Task: estimate the r2SCAN+rVV10 result for PtP2Br8 [C2/m].
Answer: cell volume 713.2 Å³ and number of formula units Z 2

Task: estimate the r2SCAN+rVV10 result for Sr2CeO4 [Pbam].
Answer: cell volume 226.1 Å³, number of formula units Z 2 and volume per atom 16.15 Å³

Q: What does r2SCAN meta-GGA give for YScInN3 [Imm2]?
A: The cell volume (Z = 2) is 155.0 Å³ and the volume per atom is 12.92 Å³.

Q: What does r2SCAN meta-GGA give for Sr7HoAl16Si16O64 [P-3]?
A: The cell volume (104 atoms) is 1407 Å³.

Q: What does DFT (PBE) give for GaAlNAs [P3m1]?
A: The cell volume (Z = 1) is 68.82 Å³.

Task: estimate the r2SCAN meta-GGA result for Pd20AgAu3 [I4/mmm].
Answer: cell volume 735.7 Å³ and number of atoms in the cell 48

Q: What does r2SCAN meta-GGA give for tetragonal Pt3Al [P4/mbm]?
A: The cell volume (Z = 4) is 235.8 Å³.

Q: What does SOGGA11-X give for Sr2HgGe [Fm-3m]?
A: The cell volume (Z = 4) is 488.3 Å³.

Q: What does DFT (PBEsol) give for CrBC [P-6m2]?
A: The cell volume is 21.76 Å³ and the number of atoms in the cell is 3.

Q: What does DFT (PBEsol) give for NiNbO3 [R-3c]?
A: The cell volume (hexagonal axes) is 325.3 Å³ and the number of formula units Z is 6.

Task: estimate the r2SCAN+rVV10 result for Fr4Sr3CaBi4 [Pm].
Answer: cell volume (12 atoms) 541.2 Å³

Q: What does PET-OMAD-S (machine-learned potential) give for Sn2Si5 [R3m]?
A: The cell volume (hexagonal axes, Z = 6) is 991.4 Å³.